Simulation summary

- BaPtBi (P-6m2, no. 187): r2SCAN bulk modulus K 54 GPa
- La4SbAs2Te (P2/m, no. 10): r2SCAN+rVV10 bulk modulus K 66 GPa
- Hg2AsBr (I-42d): r2SCAN+rVV10 bulk modulus K 35 GPa
- WTa5Ag2 (P-4m2): r2SCAN bulk modulus K 204 GPa
- Ba8Pd3Pt (R-3m): r2SCAN+rVV10 bulk modulus K 14 GPa
- SnGe2Si5 (R-3m): r2SCAN bulk modulus K 80 GPa
- Cr2TiO5 (C2/c, no. 15): r2SCAN bulk modulus K 205 GPa
- ZrSb2 (Pnnm, no. 58): r2SCAN bulk modulus K 86 GPa